We ran r²SCAN on calcium nickel silicide (Ca3NiSi3) (C2/m) and found that its absorption of a small sphere in water (400 to 700 nm) is 16 μm²/μm³ and its absorption of a small sphere in water (700 to 1350 nm) is 8.4 μm²/μm³.